First-principles data

| Formula | Symmetry | System | Theory | Remark | Result |
|---|---|---|---|---|---|
| Ba₃Mn₃Zn₃Se₈S | #8 | long dopant–dopant distance | r²SCAN+rVV10 | not the ground state | net spin magnetization integrated over the cell 30 Bohr magnetons; maximum local spin moment 4.603 Bohr magnetons |
| Ag2ZnSnS4 | I-42m | Mg substituting for Sn, 1 in 4 | r²SCAN | doubtful: the moment doesn't fit the electron count, so bands are partly filled on this k-mesh | net spin magnetization integrated over the cell 0.673 Bohr magnetons; maximum local spin moment 0.055 Bohr magnetons |
| InGaZnO4 | R3m | Ca substituting for Ga, 1 in 7 | GGA-PBEsol | doubtful: the moment doesn't fit the electron count, so bands are partly filled on this k-mesh | net spin magnetization integrated over the cell 0.551 Bohr magnetons; maximum local spin moment 0.054 Bohr magnetons |
| In₇N₂PAs₄ | #44 | V_In (q = 0) defect (site 5 of 7), simulation box of 28 atoms | r²SCAN | doubtful | net spin magnetization integrated over the cell 0.469 Bohr magnetons; maximum local spin moment 0.121 Bohr magnetons |
| SiGe | #187 | As_Ge defect (site 1 of 3), 1 of 24 replaced | B3PW91 | doubtful | net spin magnetization integrated over the cell 0.500 Bohr magnetons; maximum local spin moment 0.010 Bohr magnetons |
| tetragonal PbTiO₃ | - | Cr_Ti defect, 1 of 8 replaced | PBEsol+U | - | net spin magnetization integrated over the cell 2 Bohr magnetons; maximum local spin moment 2.364 Bohr magnetons |
| Cd₆SSe₂Te₃ | #25 | Te_Cd (q = 0) defect (site 1 of 4), simulation box of 24 atoms | GGA-PBEsol | doubtful | net spin magnetization integrated over the cell 0.222 Bohr magnetons; maximum local spin moment 0.059 Bohr magnetons |
| TiSiO₄ | #216 | Al_Si defect, 1 of 4 replaced | r²SCAN | - | net spin magnetization integrated over the cell 1 Bohr magnetons; maximum local spin moment 0.098 Bohr magnetons |
| LaCu₃S₃ | #148 | Ti_La defect, 1 of 4 replaced | GGA-PBEsol | - | net spin magnetization integrated over the cell 1 Bohr magnetons; maximum local spin moment 0.830 Bohr magnetons |
| CrI₃ | - | Mn_Cr defect in a sheet, 1 of 8 replaced | GGA-PBEsol | - | net spin magnetization integrated over the cell 25 Bohr magnetons; maximum local spin moment 3.871 Bohr magnetons |
| NbSe2IBr | P-1 | Te substituting for I, 1 in 6 | r²SCAN+D3(BJ)-ATM | - | net spin magnetization integrated over the cell 1 Bohr magnetons; maximum local spin moment 0.407 Bohr magnetons |
| NaScAg₂Cl₆ | #146 | Hg_Ag defect (site 2 of 2), 1 of 8 replaced | r²SCAN | - | net spin magnetization integrated over the cell 1 Bohr magnetons; maximum local spin moment 0.417 Bohr magnetons |
| AgNCO | #11 | Ge_O defect, 1 of 8 replaced | DFT-LDA | - | net spin magnetization integrated over the cell 1.999 Bohr magnetons |
| RbKMg₂H₆ | #123 | V_H (q = 0) defect (site 2 of 3), simulation box of 40 atoms | GGA-PBEsol | - | net spin magnetization integrated over the cell 1 Bohr magnetons; maximum local spin moment 0.027 Bohr magnetons |
| Fe8Zn | I4/mmm | neutral B interstitial, 27-atom cell | HSE | doubtful | net spin magnetization integrated over the cell 64.58 Bohr magnetons |
| Sr₃CaO₄ | #221 | As_O defect (next to 2 Ca and 4 Sr), 1 of 16 replaced | r²SCAN+D3(BJ)-ATM | - | net spin magnetization integrated over the cell 1 Bohr magnetons; maximum local spin moment 0.543 Bohr magnetons |